First-principles data

[r²SCAN] Al3Ti4Hf2C3 (C2/c): bulk modulus K = 141 GPa
[r²SCAN] Sc2Co3Ir (R-3m): volume = 14.5 Å^3/atom
[r²SCAN] Sc3P2 (Pnma), neutral v_Sc, Sc-rich chemical potential, lattice site 4c, frac. coords. [0.36, 0.25, 0.93]: ΔE_f = 2.09 eV
[isotropic Eliashberg theory in r2SCAN] ordered Hf0.75Zr0.25C (Pm-3m): T_c (iso. Eliashberg, r2SCAN) = 0.0 K
[r²SCAN] Zn2Sr2O2SeS (P3m1): average phonon frequency of the Sr atoms = 134 cm-1, average phonon frequency of the Zn atoms = 153 cm-1, average phonon frequency of the O atoms = 390 cm-1, average phonon frequency of the Se atoms = 143 cm-1, average phonon frequency of the S atoms = 220 cm-1
[r²SCAN] Sc6C2OS3 (C2/m): 11 component of the elastic stiffness tensor in Voigt notation = 257 GPa, 12 component of the elastic stiffness tensor in Voigt notation = 71.9 GPa, 13 component of the elastic stiffness tensor in Voigt notation = 73.0 GPa, 22 component of the elastic stiffness tensor in Voigt notation = 259 GPa, 23 component of the elastic stiffness tensor in Voigt notation = 73.2 GPa, 33 component of the elastic stiffness tensor in Voigt notation = 250 GPa
[rev-vdW-DF2] VTiZr2S8 (P-3m1), at p = 4 GPa: volume = 18.5 Å^3/atom
[r²SCAN] ThSmN2 (R-3m) (remark: 4f moments left out): net magnetization = 0.00 Bohr magnetons per atom
[perturbation theory (r2SCAN)] VCs2SbO6 (Pnma), temperature: 900, bands: hse06, carriers: electrons, doping: 19: ε_∞ used in AMSET = 3.0
[HSE06 + SOC] alpha-silver antimony sulfide (C2/c), n-type conduction: thermoelectric power (TEP) at 300 K with doping of 1e+18 per cubic centimetre = -523 μV/K, thermoelectric power (TEP) at 300 K with doping of 1e+19 per cubic centimetre = -327 μV/K, thermoelectric power (TEP) at 300 K with doping of 1e+20 per cubic centimetre = -149 μV/K
[r2SCAN+rVV10 with HSE06 band edges] wurtzite ZnTe (P63mc), interstitial H, in the growth that favours it most: E_form (E_F at midgap) = 1.97 eV
[r²SCAN] anatase-type tantalum oxynitride: O NQCC (absolute value) = 1.06 MHz, maximum oxygen nuclear quadrupole resonance (NQR) frequency = 0.293 MHz, N-site V_zz = -2.30 ×10²¹ V/m², asymmetry parameter of the electric field gradient at N = 0.43, N NQCC (absolute value) = 1.14 MHz, maximum nitrogen nuclear quadrupole resonance (NQR) frequency = 0.972 MHz
[r2SCAN+rVV10] Ba12RhPt5 (C2/m): electronic density of states N(E_F) with SO coupling = 0.40 per eV per atom
[r2SCAN with HSE06 band edges] rock-salt MgS (Fm-3m), Mg vacancy: spectral width of the emission at T = 300 K (e⁻ capture, initial q = -1) = 0.45 eV
[r²SCAN] ScZr2Mn (I4/mmm) (remark: metallic, and in good metals electrons carry most of the heat): bulk-to-shear modulus ratio = 2.72, v_l = 4.47 km/s, speed of sound (transverse waves) = 2.22 km/s, Debye sound velocity v_D = 2.49 km/s, Debye temperature T_D = 267 K, minimum lattice thermal conductivity = 0.64 W/(m K)
[HSE06] (001) ScSe2 surface (C2/m), 10.4 Å thick film: computed minimum direct energy gap = 1.991 eV